Computed values

Within PBE, the titanium vanadium oxide TiVO₄ in Cm is found to have a unit cell volume (24 atoms) of 285.3 Å³ and a volume per atom of 11.89 Å³.
Within PBEsol, the manganese gallium silicide Mn₂Ga₂Si in P3̄m1 is found to have a unit cell volume (Z = 1) of 68.86 Å³.
intermetallic W₂Tc₂Al₁₁ in P1̄ was studied in r2SCAN, where its volume of the conventional unit cell (Z = 1) equals 229.7 Å³.
Within SevenNet-l3i5 (machine-learned potential), intermetallic Au₃AgSn₄ in R3 is found to have a volume of the unit cell (hexagonal axes, 24 atoms) of 551.0 Å³ and a volume per atom of 22.96 Å³.
Within PET-MAD-S 1.6 (machine-learned potential), GeNbCSn in P3m1 (remark: doubtful: it relaxed to a cell whose proportions differ from the given one's by over 8%) is found to have a unit cell volume of 75.92 Å³, a number of formula units Z of 1 and a volume per atom of 18.98 Å³.
Within r2SCAN, the vanadium iron boride V₇FeB₈ in Pmm2 is found to have a unit-cell volume of 142.1 Å³ and a number of atoms in the cell of 16.
yttrium carbodiimide (Y₂(CN₂)₃) in C2/m was studied in r2SCAN, where its unit cell volume equals 360.8 Å³, its number of atoms in the cell equals 22 and its volume per atom equals 16.40 Å³.
MgSn3S2Se2 in R-3m was studied in r2SCAN, where its volume of the conventional unit cell (hexagonal axes) equals 583.2 Å³ and its number of formula units Z equals 3.
intermetallic PdNi₂In in P4/mmm was studied in r2SCAN, where its unit cell volume equals 55.37 Å³ and its number of formula units Z equals 1.
KAuI2 in P63/mmc was studied in PET-OMAD-S (machine-learned potential), where its cell volume (Z = 2) equals 434.1 Å³.
the copper iridium oxide CuIr₂O₅ in Pc was studied in r2SCAN, where its cell volume equals 836.0 Å³ and its number of formula units Z equals 10.
the silver zinc gallium sulfide AgZnGaS₃ in Cm was studied in PBEsol, where its cell volume equals 244.5 Å³ and its number of formula units Z equals 2.
Within r2SCAN, SnGe5Si in P-1 is found to have a volume of the unit cell (Z = 6) of 1006 Å³ and a volume per atom of 23.95 Å³.
Within r2SCAN, Ca7Bi3O2 in I4/mmm is found to have a unit cell volume of 604.6 Å³, a number of atoms in the cell of 24 and a volume per atom of 25.19 Å³.
Within PET-OMat-S (machine-learned potential), LiMg4B3N6 in Im-3m is found to have a volume of the unit cell (28 atoms) of 296.9 Å³.
Within PET-OMat-S (machine-learned potential), chromium tantalate (CrTaO₄) in Pmn2₁ is found to have a unit cell volume of 150.8 Å³ and a number of atoms in the cell of 12.
Within AM05, the lanthanum yttrium scandium oxide La₂YScO₆ in P3m1 is found to have a cell volume of 140.4 Å³ and a number of atoms in the cell of 10.
Within r2SCAN, Zn3Al5 in R-3m is found to have a cell volume (hexagonal axes) of 371.6 Å³ and a number of atoms in the cell of 24.
calcium tungsten oxide (CaWO₄) in Pbcn was studied in r2SCAN, where its cell volume (Z = 4) equals 322.3 Å³ and its volume per atom equals 13.43 Å³.
the hafnium molybdenum nitride Hf₂Mo₃N₅ in I4/mmm was studied in PBEsol, where its volume of the conventional unit cell equals 210.9 Å³ and its number of atoms in the cell equals 20.
Within PBE, In2PAs in Pm is found to have a cell volume of 333.8 Å³ and a number of atoms in the cell of 12.
Within r2SCAN, intermetallic YIrBi in P6̄2m is found to have a unit-cell volume (Z = 3) of 201.6 Å³ and a volume per atom of 22.40 Å³.
intermetallic La₂Ir₃GaAl₄ in P4̄m2 was studied in r2SCAN, where its unit cell volume (Z = 1) equals 191.8 Å³.
Pt4Cd4Si in Cmmm was studied in r2SCAN, where its conventional cell volume equals 312.5 Å³ and its number of atoms in the cell equals 18.